compound	space group	system	method	remark	result
BaCr(PO4)2	C2/m	-	hybrid DFT (HSE06)	-	largest absolute integrated magnetization in any Cr atomic sphere 1.72 μB
YMn6Sn6	P6/mmm	-	DFT (PBEsol)	-	intrinsic resistivity at 300 K 20 uOhm cm
orthorhombic Ag2BaSnS4(010)/cubic Mg2Ge(111) interface	-	-	r2SCAN+rVV10	-	ideal work of separation 0.46 J/m^2; shortest interfacial contact distance 2.54 Å; interface dipole 0.98 eV
BaMgS2	Pmmn	-	r2SCAN+rVV10	-	rms displacement u_rms of S along [100] at T = 298 K 0.107 Å; S rms displacement from equilibrium along b, ⟨u_b²⟩^(1/2), at 298 K 0.093 Å; S c-axis RMS displacement at 298 K 0.098 Å
Zr19TiSnSb12N3	P312	-	DFT (PBEsol)	-	heat of formation -0.9 eV per atom
CsRb2ZrCl8	P2/m	-	hybrid DFT (HSE06)	-	theoretical band gap 1.8 eV
BiGaF6	R-3	-	hybrid DFT (HSE06)	-	theoretical band gap 6.3 eV
K2NaInP2	Ibam	-	r2SCAN+rVV10	-	rms vibrational amplitude of potassium along a single axis at T = 298 K 0.155 Å; rms vibrational amplitude of sodium along a single axis at T = 298 K 0.131 Å; rms vibrational amplitude of indium along a single axis at T = 298 K 0.104 Å; rms vibrational amplitude of phosphorus along a single axis at T = 298 K 0.112 Å
I41/amd YSi2(001) on P63mc ZnS(10-10) [4H polytype]	-	-	r2SCAN+rVV10	-	shortest interfacial contact distance 2.51 Å; interface dipole -0.62 eV
Tl3VSe4	I-43m	bromine on the selenium site (Br_Se)	r2SCAN+rVV10 with HSE06 band edges	-	(+1/0) charge transition level above the VBM 1.40 eV; (+1/0) charge transition level below the CBM 0.90 eV
CdInSbTe	R3m	-	r2SCAN+rVV10	-	incompressibility 44 GPa
BaSr2SnO	P4/mmm	-	DFT (PBEsol)	-	elastic tensor component C44 30.85 GPa; Poisson's ratio ν_H in the Hill approximation 0.207; speed of sound (longitudinal, polycrystalline) 4.145 km/s; transverse sound velocity v_t of the polycrystalline aggregate 2.520 km/s; Debye temperature (elastic) 272.2 K
SrSnO3	P2_1/c	-	DFT (r2SCAN)	-	CBM effective mass 0.36 m_e
Rb2CrCl2F4	I4/mmm	-	r2SCAN+U	-	Bader volume averaged over Rb sites 26.9 Å^3; Bader volume averaged over Cr sites 6.9 Å^3; Bader volume averaged over Cl sites 30.3 Å^3; Bader volume averaged over F sites 16.0 Å^3
ordered ZnSe0.25S0.75	R3m	native sulfur interstitial (S_i)	r2SCAN with HSE06 band edges	-	unpaired electron count at charge +1 1; unpaired electron count at charge 0 0.00; unpaired electron count at charge -2 0.00
tetragonal CuGaTe2(103) with a tetragonal AgInSe2(103) overlayer, coincidence cell 2	-	-	r2SCAN+rVV10 with dielectric-dependent hybrid r2SCAN band edges	not checked against measurements	band offset VBM(AgInSe2) − VBM(CuGaTe2) -0.85 eV; band offset CBM(AgInSe2) − CBM(CuGaTe2) -0.94 eV
Co5Ge	P-3m1	at 5 gigapascals	hybrid DFT (HSE06)	-	net magnetization 1.6 μ_B/atom
LiCdSb	F-43m	-	r2SCAN+rVV10	-	theoretical band gap 0.8 eV
HfNbNiSi2	C2/m	(010) surface, 7.6 Å film	N12	doubtful: it includes the strain energy of another functional's geometry	E_surf 2.9 J/m^2
Er3Cu4Si4	Immm	-	DFT (r2SCAN)	-	imaginary dielectric function ε_2 (interband only) at 3 eV 17; imaginary dielectric function ε_2 (interband only) at 5 eV 9.8
RbBrF6	R-3m	-	DFT (r2SCAN)	-	min. optical phonon freq. at Γ (imag. as negative) -39.49 cm^-1
CaZn2Ga6	P4/mmm	-	DFT (r2SCAN)	-	unscreened Drude plasma energy 7.28 eV; minimum principal-axis bare plasma energy ħω_p,min 5.25 eV; lowest-energy plasmon 13.30 eV; localized surface plasmon resonance quality factor −ε_1/ε_2 at 633 nm 0.83; opaque-surface solar absorptance α_sol 20 %; daylight transmittance of a 10 nm film 10 %
cubic ScS(100)/cubic GaSb(110) interface	-	-	r2SCAN+rVV10	-	shortest interfacial contact distance 2.77 Å; interface dipole -1.94 eV
ordered Mg0.2Zn0.8Pt3	P4/mmm	-	DFT (r2SCAN)	-	electron occupation of the 5d subshell per platinum atom 9.0; platinum 5d band centre (filled states only, Fermi level at zero) -3.35 eV; electron occupation of the 3d subshell per zinc atom 10; zinc 3d band centre (filled states only, Fermi level at zero) -7.14 eV
La2Rh2PdSn3	Amm2	-	DFT (r2SCAN)	-	maximum first-shell La–neighbour separation r_max 3.601 Å
EuIrAgH6	F-43m	-	DFT (r2SCAN)	-	rms vibrational amplitude of europium along a single axis at T = 298 K 0.095 Å; rms vibrational amplitude of iridium along a single axis at T = 298 K 0.089 Å; rms vibrational amplitude of silver along a single axis at T = 298 K 0.170 Å; rms vibrational amplitude of hydrogen along a single axis at T = 298 K 0.187 Å
C4H12I3O2S2Tl	C2/c	-	r2SCAN+rVV10	-	closest H–C contact distance 1.09 Å; closest O–S contact distance 1.53 Å; closest Tl–O contact distance 2.43 Å; closest Tl–I contact distance 2.75 Å
CaC2O2N2	R3c	p-type carriers	HSE06+SOC	-	thermoelectric power at 600 K and a carrier density of 1e+18 cm⁻³ 790 μV/K; thermoelectric power at 600 K and a carrier density of 1e+19 cm⁻³ 591 μV/K; thermoelectric power at 600 K and a carrier density of 1e+20 cm⁻³ 392 μV/K; thermoelectric power at 600 K and a carrier density of 1e+21 cm⁻³ 187 μV/K
CaZnSiO4	Cmcm	-	DFT (r2SCAN)	-	V_zz(Ca) 2.76 ×10²¹ V/m²; EFG asymmetry parameter η at the Ca site 0.73; unsigned quadrupole coupling constant (QCC) of Ca 2.72 MHz; highest pure quadrupole resonance frequency of calcium 0.551 MHz; V_zz(Zn) -7.66 ×10²¹ V/m²; EFG asymmetry parameter η at the Zn site 0.80
GaAs–ZnCdS (Zn content 25%) heterointerface, (110) orientation, at the in-plane lattice constant of GaAs	-	-	HSE06+SOC	-	band offset VBM(GaAs) − VBM(Zn0.25Cd0.75S) 1.408 eV; theoretical band gap of GaAs 1.304 eV; theoretical band gap of Zn0.25Cd0.75S 2.290 eV
Rb3TiF7	P4/mbm	-	DFT (r2SCAN)	-	peak center of the strongest Raman line 611 cm^-1; Raman peak area percent (strongest line) 47; Raman scattering efficiency S of the strongest mode 40 ×10⁻⁹ per cm per sr; differential Raman cross section per unit volume summed over all lines 84 ×10⁻⁹ per cm per sr; mean optical dielectric constant 2.19
ordered Ba3As0.5P1.5	R3	-	r2SCAN+SOC	The undoped crystal's own electrons and holes change the coefficient by 10 μV/K or more up to 10¹⁸ per cm³ at 900 K, and the second set's often at heavier doping and lower temperature too. Those values hang on the gap, and on giving electrons and holes the same relaxation time. r2SCAN usually makes a gap too narrow. HSE06 gives these bands a gap of 1.43 eV	undoped a-axis Seebeck coefficient at 900 K -500 μV/K; thermoelectric power of the undoped crystal parallel to the c axis at 900 K -557 μV/K